Calculated properties

Within r2SCAN, ordered Zr₀.₇₅Ti₀.₂₅O₂ (Pmmm, orthorhombic) is found to have a cell volume of 126.9 Å³ and a number of atoms in the cell of 12.
Heusler MnRh2Ge (Fm-3m) was studied in HSE06, where its cell volume equals 220.4 Å³ and its number of atoms in the cell equals 16.
CuPt-type In₀.₅Al₀.₅P was studied in PET-OMat-S (machine-learned potential), where its cell volume (hexagonal axes) equals 282.0 Å³, its number of atoms in the cell equals 12 and its volume per atom equals 23.50 Å³.
Ag₅PS₄Br₂ (Amm2, orthorhombic) was studied in r2SCAN, where its cell volume (24 atoms) equals 541.2 Å³.
Within r2SCAN+U+rVV10, CrICl₂ (C2/m, monoclinic) is found to have a cell volume (16 atoms) of 422.9 Å³ and a volume per atom of 26.43 Å³.
BaAu₂SnTe₄ (I222, orthorhombic) was studied in PET-OMat-S (machine-learned potential), where its cell volume (16 atoms) equals 578.9 Å³.
Within PBEsol, TaTiC₂ (Pmmn, orthorhombic) is found to have a cell volume of 83.60 Å³ and a number of atoms in the cell of 8.
Within optB86b-vdW, YGa₁₂ (Fm3̄m, cubic) is found to have a cell volume of 1180 Å³ and a number of atoms in the cell of 52.
ScGaN2 (R3m) was studied in PBEsol, where its cell volume (hexagonal axes) equals 306.4 Å³ and its number of formula units Z equals 6.
SrAlPbH (R3̄m, rhombohedral) was studied in r2SCANh, where its cell volume (hexagonal axes) equals 590.2 Å³ and its number of formula units Z equals 6.
Bi₂CoMnO₆ (P2₁/c, monoclinic) was studied in r2SCAN+U, where its cell volume equals 236.6 Å³ and its number of atoms in the cell equals 20.
Within PET-MAD (a learned potential that was trained on r2SCAN), at its own relaxed structure and not DFT's, Sc5Ga3 (P63/mcm) is found to have a cell volume of 339.0 Å³ and a number of formula units Z of 2.